r²SCAN + SOC run on Ca₂MgBiSb (Cmc2₁) (remark: The undoped crystal's own electrons and holes change the coefficient by 10 μV/K or more up to 10¹⁹ per cm³ at 600 K and up to 10¹⁹ at 900 K, and the second set's often at heavier doping and lower temperature too. Those values hang on the gap, and on giving electrons and holes the same relaxation time. r2SCAN usually makes a gap too narrow. HSE06 gives these bands a gap of 0.35 eV) finished: Seebeck coefficient at zero doping and T = 300 K = 64 uV/K, Seebeck coefficient at zero doping and T = 600 K = 1 uV/K, Seebeck coefficient at zero doping and T = 900 K = -16 uV/K